{"formula": "HfZrCSi", "sg": "Pmn21, no. 31", "xc": "GGA-PBEsol", "cell volume [Å³]": 124.1, "number of atoms in the cell": 8}